| crystal | space group | method | result |
|---|---|---|---|
| defect chalcopyrite ZnGa2S4 | - | MS2 | unit cell volume 293.2 Å³; number of formula units Z 2; volume per atom 20.94 Å³ |
| InGa2As2Sb | Imm2 | PET-OMat-S (machine-learned potential) | unit cell volume 332.1 Å³; number of atoms in the cell 12 |